CaPd5Ga7 (Imm2) by r2SCAN meta-GGA → absorption of a small sphere in water (400 to 700 nm) 18 μm²/μm³, absorption of a small sphere in water (700 to 1350 nm) 4.0 μm²/μm³
AcMg4In2 (R-3m) by r2SCAN meta-GGA → absorption of a small sphere in water (400 to 700 nm) 11 μm²/μm³, absorption of a small sphere in water (700 to 1350 nm) 4.2 μm²/μm³
Rh2Zn5Ga (Pbam) by r2SCAN meta-GGA → absorption of a small sphere in water (400 to 700 nm) 24 μm²/μm³, absorption of a small sphere in water (700 to 1350 nm) 4.6 μm²/μm³
CaAu3In3 (Pmmn) by r2SCAN meta-GGA → absorption of a small sphere in water (400 to 700 nm) 17 μm²/μm³, absorption of a small sphere in water (700 to 1350 nm) 3.2 μm²/μm³
YRhGe (Pnma) by r2SCAN meta-GGA → absorption of a small sphere in water (400 to 700 nm) 15 μm²/μm³, absorption of a small sphere in water (700 to 1350 nm) 6.8 μm²/μm³
Zr3PtN (Cmcm) by r2SCAN meta-GGA → absorption of a small sphere in water (400 to 700 nm) 19 μm²/μm³, absorption of a small sphere in water (700 to 1350 nm) 4.9 μm²/μm³
LaNi3AuGa (P2/m) by r2SCAN meta-GGA → absorption of a small sphere in water (400 to 700 nm) 20 μm²/μm³, absorption of a small sphere in water (700 to 1350 nm) 4.9 μm²/μm³
BaCa2Mg (P4mm) by r2SCAN meta-GGA → absorption of a small sphere in water (400 to 700 nm) 51 μm²/μm³, absorption of a small sphere in water (700 to 1350 nm) 6.6 μm²/μm³
La2AuSe (Cmcm) by r2SCAN+rVV10 → absorption of a small sphere in water (400 to 700 nm) 32 μm²/μm³, absorption of a small sphere in water (700 to 1350 nm) 7.6 μm²/μm³
NbPtGa (P-6m2) by r2SCAN meta-GGA → absorption of a small sphere in water (400 to 700 nm) 11 μm²/μm³, absorption of a small sphere in water (700 to 1350 nm) 3.7 μm²/μm³
LaSc2NiRh2Sn3 (Amm2) by r2SCAN meta-GGA → absorption of a small sphere in water (400 to 700 nm) 12 μm²/μm³, absorption of a small sphere in water (700 to 1350 nm) 4.2 μm²/μm³
Y2NiRhAl4 (Amm2) by r2SCAN meta-GGA → absorption of a small sphere in water (400 to 700 nm) 18 μm²/μm³, absorption of a small sphere in water (700 to 1350 nm) 5.8 μm²/μm³
Zr2Fe3Ir (R-3m) by r2SCAN meta-GGA → absorption of a small sphere in water (400 to 700 nm) 12 μm²/μm³, absorption of a small sphere in water (700 to 1350 nm) 3.6 μm²/μm³
Ba5Cu2In (I4/mcm) by r2SCAN meta-GGA → absorption of a small sphere in water (400 to 700 nm) 38 μm²/μm³, absorption of a small sphere in water (700 to 1350 nm) 7.0 μm²/μm³
La8Bi3SbTe4 (R-3m) by r2SCAN+rVV10 → absorption of a small sphere in water (400 to 700 nm) 11 μm²/μm³, absorption of a small sphere in water (700 to 1350 nm) 13 μm²/μm³
niobium arsenide (P63/mmc) by r2SCAN meta-GGA → absorption of a small sphere in water (400 to 700 nm) 14 μm²/μm³, absorption of a small sphere in water (700 to 1350 nm) 4.1 μm²/μm³
TiNbAlC (P-3m1) by r2SCAN meta-GGA → absorption of a small sphere in water (400 to 700 nm) 13 μm²/μm³, absorption of a small sphere in water (700 to 1350 nm) 5.2 μm²/μm³
Ta5Ga3 (I4/mcm) by r2SCAN meta-GGA → absorption of a small sphere in water (400 to 700 nm) 13 μm²/μm³, absorption of a small sphere in water (700 to 1350 nm) 5.4 μm²/μm³
MgRhCuIn (Pmmm) by r2SCAN meta-GGA → absorption of a small sphere in water (400 to 700 nm) 21 μm²/μm³, absorption of a small sphere in water (700 to 1350 nm) 7.0 μm²/μm³
CaPdAuGa2 (P4/nmm) by r2SCAN meta-GGA → absorption of a small sphere in water (400 to 700 nm) 26 μm²/μm³, absorption of a small sphere in water (700 to 1350 nm) 4.1 μm²/μm³
YAg2Al5 (Immm) by r2SCAN meta-GGA → absorption of a small sphere in water (400 to 700 nm) 9.3 μm²/μm³, absorption of a small sphere in water (700 to 1350 nm) 3.6 μm²/μm³
CaRhAl5 (P4/mmm) by r2SCAN meta-GGA → absorption of a small sphere in water (400 to 700 nm) 16 μm²/μm³, absorption of a small sphere in water (700 to 1350 nm) 5.2 μm²/μm³
PtAuGa (Imm2) by r2SCAN meta-GGA → absorption of a small sphere in water (400 to 700 nm) 18 μm²/μm³, absorption of a small sphere in water (700 to 1350 nm) 4.7 μm²/μm³
Mg3Ni4Ge4 (Immm) by r2SCAN meta-GGA → absorption of a small sphere in water (400 to 700 nm) 17 μm²/μm³, absorption of a small sphere in water (700 to 1350 nm) 6.3 μm²/μm³
SrLaIn4 (Imm2) by r2SCAN meta-GGA → absorption of a small sphere in water (400 to 700 nm) 14 μm²/μm³, absorption of a small sphere in water (700 to 1350 nm) 4.9 μm²/μm³
Y2IrAl4Ge2 (I4/mmm) by r2SCAN meta-GGA → absorption of a small sphere in water (400 to 700 nm) 12 μm²/μm³, absorption of a small sphere in water (700 to 1350 nm) 5.8 μm²/μm³
YNiCu2Zn (Imm2) by r2SCAN meta-GGA → absorption of a small sphere in water (400 to 700 nm) 20 μm²/μm³, absorption of a small sphere in water (700 to 1350 nm) 4.5 μm²/μm³
A15 niobium-germanium by r2SCAN meta-GGA → absorption of a small sphere in water (400 to 700 nm) 11 μm²/μm³, absorption of a small sphere in water (700 to 1350 nm) 4.0 μm²/μm³
Zr3Ni (P4/mmm) by r2SCAN meta-GGA → absorption of a small sphere in water (400 to 700 nm) 15 μm²/μm³, absorption of a small sphere in water (700 to 1350 nm) 3.5 μm²/μm³
Ru3B (Cmcm) by r2SCAN meta-GGA → absorption of a small sphere in water (400 to 700 nm) 9.0 μm²/μm³, absorption of a small sphere in water (700 to 1350 nm) 2.5 μm²/μm³
LaAu2ZnAl2 (P-3m1) by r2SCAN meta-GGA → absorption of a small sphere in water (400 to 700 nm) 15 μm²/μm³, absorption of a small sphere in water (700 to 1350 nm) 5.0 μm²/μm³
CaLaRh5As2 (P4/mmm) by r2SCAN meta-GGA → absorption of a small sphere in water (400 to 700 nm) 20 μm²/μm³, absorption of a small sphere in water (700 to 1350 nm) 4.1 μm²/μm³